{"compound": "monoclinic Hf₂VSnS₈", "space_group": "P2/m, no. 10", "system": "2D form, 2 monolayers", "method": "PBEsol+DMFT", "γ [mJ/(mol K²)]": 32.27}
{"compound": "tetragonal V₈W", "space_group": "I4/mmm, no. 139", "method": "PBEsol+DMFT", "γ [mJ/(mol K²)]": 40.770}
{"compound": "monoclinic vanadium tetraphosphide(001) (VP4)", "space_group": "C2/c, no. 15", "system": "8.1 Å thick film", "method": "PBEsol+DMFT", "γ [mJ/(mol K²)]": 15.135}
{"compound": "cubic TiCoCuNi", "space_group": "F4̄3m, no. 216", "method": "PBEsol+DMFT", "γ [mJ/(mol K²)]": 14.736}
{"compound": "orthorhombic Hf₃Ti₂In", "space_group": "Cmmm, no. 65", "system": "at 6 GPa", "method": "PBEsol+DMFT", "γ [mJ/(mol K²)]": 19.746}
{"compound": "BaZrPd2Sb2", "space_group": "P-3m1", "system": "+3% biaxial strain in the (0001) plane", "method": "PBEsol+DMFT", "γ [mJ/(mol K²)]": 5.400}
{"compound": "trigonal Hf₂SnV₂S₁₀", "space_group": "P3̄m1, no. 164", "system": "fixed Hf₂SnV₂Se₁₀ cell", "method": "PBEsol+DMFT", "γ [mJ/(mol K²)]": 117.15}
{"compound": "tetragonal GdNiO₂", "space_group": "P4/mmm, no. 123", "method": "PBEsol+DMFT", "γ [mJ/(mol K²)]": 23.528}
{"compound": "rhombohedral PdCo₃Ni₃", "space_group": "R3m, no. 160", "method": "PBEsol+DMFT", "γ [mJ/(mol K²)]": 133.28}
{"compound": "VAu4", "space_group": "I4/mmm", "system": "+1.5% biaxial strain in the (001) plane", "method": "PBEsol+DMFT", "γ [mJ/(mol K²)]": 26.355}
{"compound": "rhombohedral Hf₂Mn₃Fe", "space_group": "R3̄m, no. 166", "method": "PBEsol+DMFT", "γ [mJ/(mol K²)]": 48.456}
{"compound": "tetragonal CaCoSn₂", "space_group": "P4/nmm, no. 129", "system": "at 6 GPa", "method": "PBEsol+DMFT", "γ [mJ/(mol K²)]": 8.380}
{"compound": "Sc3CoPt2", "space_group": "P4/mmm", "system": "at 8 GPa", "method": "PBEsol+DMFT", "γ [mJ/(mol K²)]": 13.632}
{"compound": "tetragonal WCo₄", "space_group": "I4/m, no. 87", "method": "PBEsol+DMFT", "γ [mJ/(mol K²)]": 43.080}
{"compound": "orthorhombic Fe₄CoNi₃B₄", "space_group": "Amm2, no. 38", "method": "PBEsol+DMFT", "γ [mJ/(mol K²)]": 136.0}
{"compound": "orthorhombic Sr₂Cu₃O₅", "space_group": "Immm, no. 71", "system": "(001) biaxial strain, ε = -1.5%", "method": "PBEsol+DMFT", "γ [mJ/(mol K²)]": 54.21}